First-principles data

According to r2SCAN meta-GGA, CaRhCu in Imma, No. 74 (remark: metallic, and in good metals electrons carry most of the heat) has an electronic thermal conductivity κe at room temperature estimated using the Wiedemann-Franz law of 24 W/(m K), a Pugh ratio (K/G) of 2.49, a longitudinal sound velocity vL of 4.91 km s⁻¹, a transverse elastic wave velocity vt of 2.51 km s⁻¹, a vm of 2.81 km s⁻¹, a Debye temp. of 326 K and an amorphous limit of the lattice thermal conductivity of 0.84 W/(m K). At the AM05 level, D022 NbNi3 (+0.75% biaxial strain in the (001) plane) shows a DOS near EF (about ±0.2 eV) of 0.430 states/eV per atom and an average band velocity magnitude at EF of 3.956 10⁵ m/s. At the DFT (PBEsol) level, the PrH3 (11-1) surface in C2/m, No. 12 shows a surface energy σ of 0.7 J/m^2. At the r2SCAN meta-GGA level, Y2RhGa in P2_1/m, No. 11 shows a g(EF) of 0.87 per eV per atom. At the r2SCAN shifted to the HSE06 gap level, CsSrNp2O7 in P4/mmm, No. 123 shows an ordinary-ray index of refraction at a wavelength of 589 nm of 2.56 and a real part of the refractive index for E ∥ c at 589 nm of 2.09. According to RPBE, the (001) surface of Ti2RuAg2 in I4/mmm (slab: large) has a ΔE_H (RPBE) of 0.32 eV, an energy of adsorption of CO (GGA-RPBE) of -0.04 eV and a relative adsorption energy Ead(H) − Ead(CO) at the RPBE level of 0.36 eV. At the HSE06 hybrid DFT level, NaBiMnF6 in P-31c, No. 163 shows a largest sphere-integrated Mn moment magnitude of 4.27 Bohr magnetons. At the r2SCAN+U level, Li2ZnMnCl6 in R3, No. 146 shows a conduction-band effective mass of 0.66 m0. According to r2SCAN meta-GGA, AgAuSe2 in P2_1/c, No. 14 has a L* value of 73, an a* of 0.00, a b* value of 8 and a chroma in the CIE L*a*b* colour space of 8. According to the study of doping limits (r2SCAN, against HSE06's band edges), K2Mg2AsP in P4mm, No. 99 has an EF − EV at the p-type doping limit of -0.37 eV, an n-type doping limit below the conduction band minimum of -0.16 eV and a higher of the two doping limits, each measured into the gap from its band edge of -0.16 eV. According to r2SCAN meta-GGA, MoRh2Pt in Amm2, No. 38 has a mean imaginary part of the interband dielectric function from 800 to 2500 nm of 58. At the r2SCAN meta-GGA level, CaMgCu2Ge2 in P-3m1 shows an absorptive part of the interband relative permittivity at 3 eV of 16 and an absorptive part of the interband relative permittivity at 5 eV of 8.0. At the r2SCAN+U level, Na2MnSiO4 in Pc, No. 7 (at 600 K) shows a cubic force at classical thermal amplitudes (% of harmonic) of 24, a percentage contribution of four-phonon processes to the scattering of heat-carrying phonons of 20 and an off-diagonal contribution to lattice thermal conductivity in percent of 24. According to r2SCAN + spin-orbit coupling, holes in MgZnSn2As4 in I-4, No. 82 (remark: The undoped crystal's own electrons and holes change the coefficient by 10 μV/K or more up to 10¹⁹ per cm³ at 900 K, and the second set's often at heavier doping and lower temperature too. Those values hang on the gap, and on giving electrons and holes the same relaxation time. r2SCAN usually makes a gap too narrow. HSE06 gives these bands a gap of 0.93 eV) has a thermopower S with 1e+18 carriers/cm³ at room temperature of 456 uV/K, a thermopower S with 1e+19 carriers/cm³ at room temperature of 266 uV/K, a thermopower S with 1e+20 carriers/cm³ at room temperature of 113 uV/K and a thermopower S with 1e+21 carriers/cm³ at room temperature of 44 uV/K. At the r2SCAN meta-GGA level, LiThAsO in P4/nmm, No. 129 shows an As 4p orbital occupancy per atom of 4.2, a centre of gravity of the occupied As 4p states with respect to the top of the valence band of -1.80 eV, an O 2p orbital occupancy per atom of 4.6 and a centre of gravity of the occupied O 2p states with respect to the top of the valence band of -5.17 eV. At the r2SCAN+rVV10 level, Li3VSe4 in P-43m shows a conduction-band effective mass of 2.40 m0.